Computed values

nitratine (NaNO3) (R-3c), element: N, hole: whole by HSE06, with a whole hole → first inflection point of the N K-edge (HSE06) 404.0 eV, HSE06 position of the first N K-edge XANES peak 404.3 eV, HSE06 absorption cross section at the first N K-edge peak 6.489 Mb, photon energy of the most intense N 1s NEXAFS resonance in HSE06 404.3 eV